First-principles data

Q: What does r²SCAN give for W3Te2Se4 (P-6m2) (remark: signs depend on the cell's orientation)?
A: The NLO coefficient d22 is 17.8 pm/V.